Simulation summary

Within Meep, on r²SCAN, LiSc₃Se₄ [#139] is found to have a wire-grid PER at 248 nm of 35.5 dB and a wire-grid transmission for the passed polarisation at 248 nm of 44 %. GdCu₄Ga [#65] was studied in Meep, on r²SCAN, where its wire-grid PER at 248 nm equals 25.3 dB and its wire-grid transmission for the passed polarisation at 248 nm equals 46 %. Within Meep, on r²SCAN, MnGa2 [P4/mmm] is found to have a wire-grid PER at 248 nm of 32.0 dB and a wire-grid transmission for the passed polarisation at 248 nm of 49 %. Within Meep, on r²SCAN, TaSe2 [R-3m] (gap: HSE06, wavelength: 248, period: 100, width: 30, height: 150) is found to have a wire-grid PER at 248 nm of 42.9 dB and a wire-grid transmission for the passed polarisation at 248 nm of 36 %. UAlGe₂ [#123] (gap: HSE06, wavelength: 248, period: 100, width: 30, height: 150) was studied in an index that was given by hand (remark: with an index that was given by hand), where its wire-grid PER at 248 nm equals 17.9 dB, its wire-grid transmission for the passed polarisation at 248 nm equals 43 %, its n (film, λ = 248 nm) equals 1.22 and its extinction coefficient κ of the film at a wavelength of 248 nm equals 2.04.